At the r²SCAN+rVV10 with HSE06 band edges level, an In vacancy (V_In) in BiIn2GaS6 [P21/m, monoclinic] (site multiplicity 2, Wyckoff letter e, coordinates 0.24 0.25 0.78) shows a (3+/1+) CTL above the VBM of 0.33 eV, a (3+/1+) CTL below the CBM of 2.38 eV, a (1+/1−) CTL above the VBM of 1.36 eV, a (1+/1−) CTL below the CBM of 1.36 eV, a (1−/3−) CTL above the VBM of 1.37 eV and a (1−/3−) CTL below the CBM of 1.35 eV.
According to r²SCAN, N on O's site next to Si on Hf's site in HfO2 [Pca21] (remark: N_O–Si_Hf(+4) has rearranged away from the named sites) has a (4+/3+) CTL above the VBM of 0.69 eV.
According to HSE, interstitial S in I-Cu2WS4 [I-42m] has a (1+/0) CTL above the VBM of 0.23 eV and a (1+/0) CTL below the CBM of 2.10 eV.
According to HSE, a substitutional Y impurity at the Al site (Y_Al) in amorphous aluminum-silicon-oxygen (25 at.% Al, 12.5 at.% Si and 62.5 at.% O) (site-averaged) (remark: this method failed its lab check; a learned potential made the glass; HSE06 spreads holes too much in silica; the carrier often lies away from the defect) has a (0/1−) CTL above the VBM of 5.65 eV and a (0/1−) CTL below the CBM of 0.09 eV.
At the HSE level, C on O's site next to a vacancy of O in alpha-quartz SiO2 [P3221] (remark: C_O–v_O(+1) has rearranged away from the named sites; C_O–v_O(0) has rearranged away from the named sites) shows a (1+/0) CTL above the VBM of 3.73 eV and a (1+/0) CTL below the CBM of 4.06 eV.
According to HSE, a substitutional Pb impurity at the Bi site (Pb_Bi) in BiSb7Te12 [C2/m, monoclinic] has a (0/1−) CTL above the VBM of 0.00 eV and a (0/1−) CTL below the CBM of 0.48 eV.
At the r²SCAN+rVV10 with HSE06 band edges level, a substitutional Y impurity at the Cd site (Y_Cd) in CdS (cadmium sulfide) [P63mc, hexagonal] (2b position, fractional coordinates 1/3, 2/3, 0.17) shows a (1+/0) CTL above the VBM of 2.14 eV and a (1+/0) CTL below the CBM of 0.03 eV.
At the HSE level, a substitutional Sb impurity at the Sn site (Sb_Sn) in Ga4SnO7 [Pmn21, orthorhombic] (remark: further charges may be stable) shows a (1+/0) CTL above the VBM of 3.17 eV, a (1+/0) CTL below the CBM of 0.73 eV, a (0/1−) CTL above the VBM of 3.28 eV and a (0/1−) CTL below the CBM of 0.62 eV.
According to HSE, Au in an interstitial position (Au_i) in a-Si3N4 (site-averaged) (remark: this method failed its lab check in oxides; a learned potential made the glass) has a (2+/1+) CTL above the VBM of 0.04 eV, a (2+/1+) CTL below the CBM of 4.17 eV, a (1+/0) CTL above the VBM of 2.54 eV, a (1+/0) CTL below the CBM of 1.67 eV, a (0/1−) CTL above the VBM of 2.10 eV and a (0/1−) CTL below the CBM of 2.11 eV.
According to HSE, the Ca-Ca pair (Ca_Al–Ca_Al) in corundum (alumina) has a (0/1−) CTL above the VBM of 1.50 eV, a (0/1−) CTL below the CBM of 6.61 eV, a (1−/2−) CTL above the VBM of 1.84 eV and a (1−/2−) CTL below the CBM of 6.27 eV.
According to r²SCAN with HSE06 band edges, a substitutional N impurity at the O site (N_O) in BaO2 (barium peroxide) [C2/c, monoclinic] has a (1+/0) CTL above the VBM of 1.32 eV, a (1+/0) CTL below the CBM of 3.66 eV, a (0/1−) CTL above the VBM of 2.86 eV and a (0/1−) CTL below the CBM of 2.13 eV.
At the r²SCAN with HSE06 band edges level, interstitial In (In_i) in c-indium oxide (remark: further charges may be stable) shows a (3+/2+) CTL above the VBM of 2.48 eV and a (3+/2+) CTL below the CBM of 0.11 eV.
According to HSE, a substitutional Al impurity at the Si site (Al_Si) in Ru2HfSi [Fm-3m, cubic] has a (0/1−) CTL above the VBM of 0.00 eV and a (0/1−) CTL below the CBM of 0.84 eV.
At the HSE level, a Zr antisite on the Ti site (Zr_Ti) in Zr3TiO8 [I-42m, tetragonal] shows a (2+/0) CTL above the VBM of 0.96 eV and a (2+/0) CTL below the CBM of 4.17 eV.
At the DD-RSH-CAM level, a substitutional N impurity at the O site (N_O) in S2I2O11 (iodyl disulfate) [P21/c, monoclinic] (site multiplicity 4, Wyckoff letter e, coordinates 0.25 0.22 0.81) shows a (1+/0) CTL above the VBM of 1.73 eV, a (1+/0) CTL below the CBM of 4.37 eV, a (0/1−) CTL above the VBM of 3.24 eV and a (0/1−) CTL below the CBM of 2.86 eV.
At the HSE level, Mg on Er's site in Er2Ge2O7 [P41212] (remark: 4f levels left out) shows a (1+/1−) CTL above the VBM of 1.22 eV and a (1+/1−) CTL below the CBM of 4.55 eV.
According to HSE, a substitutional Si impurity at the Ga site (Si_Ga) in Cu2InGaO4 [P-3m1, trigonal] has a (1+/0) CTL above the VBM of 1.79 eV and a (1+/0) CTL below the CBM of 0.07 eV.
According to HSE, Si on As's site in HfAs2O7 [P21/c] (site 4e at 0.28 0.69 0.57) (remark: further charges may be stable) has a (0/1−) CTL above the VBM of 1.33 eV and a (0/1−) CTL below the CBM of 4.92 eV.
According to HSE, Ca on Ge's site in CaGeSiO5 [C2/c] has a (1+/1−) CTL above the VBM of 0.75 eV, a (1+/1−) CTL below the CBM of 4.97 eV, a (1−/2−) CTL above the VBM of 1.66 eV and a (1−/2−) CTL below the CBM of 4.06 eV.
At the HSE level, a Be antisite on the Si site (Be_Si) in chalcopyrite beryllium silicon nitride [I-42d, tetragonal] shows a (1+/0) CTL above the VBM of 0.90 eV, a (1+/0) CTL below the CBM of 3.97 eV, a (0/1−) CTL above the VBM of 1.42 eV, a (0/1−) CTL below the CBM of 3.45 eV, a (1−/2−) CTL above the VBM of 1.96 eV and a (1−/2−) CTL below the CBM of 2.90 eV.
According to r²SCAN with HSE06 band edges, O vacancy in Ba5V3O12F [P63/m] (site 12i at 0.09 0.35 0.58) (remark: further charges may be stable) has a (2+/1+) CTL above the VBM of 2.84 eV, a (2+/1+) CTL below the CBM of 2.84 eV, a (1+/0) CTL above the VBM of 3.48 eV and a (1+/0) CTL below the CBM of 2.20 eV.
According to r²SCAN+rVV10 with HSE06 band edges, a substitutional Al impurity at the Mo site (Al_Mo) in 2H-molybdenum disulfide [P63/mmc, hexagonal] (remark: further charges may be stable) has a (0/1−) CTL above the VBM of 0.43 eV and a (0/1−) CTL below the CBM of 1.05 eV.
At the r²SCAN+rVV10 with HSE06 band edges level, an As vacancy (V_As) in In4AsP3 [P-43m, cubic] (remark: further charges may be stable) shows a (1+/1−) CTL above the VBM of 0.78 eV and a (1+/1−) CTL below the CBM of 0.37 eV.
At the HSE level, a substitutional vanadium impurity at the Sb site in kermesite (antimony oxysulfide) (site multiplicity 2, Wyckoff letter i, coordinates 0.04, 0.67, 0.13) (remark: further charges may be stable) shows a (2+/0) CTL above the VBM of 0.86 eV and a (2+/0) CTL below the CBM of 1.10 eV.
At the r²SCAN level, a substitutional P impurity at the Si site (P_Si) in amorphous lanthanum-silicon-oxygen (18.2 at.% La, 18.2 at.% Si and 63.6 at.% O) (site-averaged) (remark: the same calculation in HSE06 failed its lab check; a learned potential made the glass) shows a (1+/0) CTL above the VBM of 4.03 eV, a (0/1−) CTL above the VBM of 3.12 eV and a (1+/1−) CTL above the VBM of 3.58 eV.
At the r²SCAN+rVV10 with HSE06 band edges level, a substitutional N impurity at the O site (N_O) in C16H6O8Pb2 [C2/m, monoclinic] (crystallographic position 8j, x/a = 0.2, y/b = 0.19, z/c = 0.79) shows a (0/1−) CTL above the VBM of 1.44 eV and a (0/1−) CTL below the CBM of 1.81 eV.
According to HSE, a substitutional Cl impurity at the Se site (Cl_Se) in Th2Se5 [Pbcn, orthorhombic] (4c site (0, 0.75, 0.25)) (remark: further charges may be stable) has a (1+/0) CTL above the VBM of 1.36 eV and a (1+/0) CTL below the CBM of 0.00 eV.
At the DD-RSH-CAM level, an As vacancy (V_As) in chalcopyrite magnesium silicon arsenide shows a (3+/2+) CTL above the VBM of 0.26 eV, a (3+/2+) CTL below the CBM of 1.67 eV, a (2+/1+) CTL above the VBM of 0.32 eV, a (2+/1+) CTL below the CBM of 1.60 eV, a (1+/0) CTL above the VBM of 0.86 eV and a (1+/0) CTL below the CBM of 1.07 eV.
According to HSE, O vacancy in LaBiCu2O2Se2 [P4mm] (remark: further charges may be stable) has a (2+/0) CTL above the VBM of 0.55 eV and a (2+/0) CTL below the CBM of 0.46 eV.
According to r²SCAN with HSE06 band edges, a substitutional Fe impurity at the Sc site (Fe_Sc) in calcium ferrite-type strontium scandate (4c site (0.07, 0.25, 0.39)) (remark: further charges may be stable) has a (2+/1+) CTL above the VBM of 1.04 eV, a (2+/1+) CTL below the CBM of 4.11 eV, a (1+/0) CTL above the VBM of 1.31 eV, a (1+/0) CTL below the CBM of 3.85 eV, a (0/1−) CTL above the VBM of 3.28 eV and a (0/1−) CTL below the CBM of 1.87 eV.
According to HSE, a substitutional Na impurity at the Ba site (Na_Ba) in BaPtCl6 (barium hexachloroplatinate) [C2/c, monoclinic] (remark: further charges may be stable) has a (0/1−) CTL above the VBM of 0.66 eV and a (0/1−) CTL below the CBM of 2.44 eV.
According to r²SCAN+rVV10 with HSE06 band edges, a Cs antisite on the Pr site (Cs_Pr) in Cs3Pr2PmS6 [C2/m, monoclinic] (remark: further charges may be stable; 4f levels left out) has a (1−/2−) CTL above the VBM of 1.10 eV and a (1−/2−) CTL below the CBM of 1.90 eV.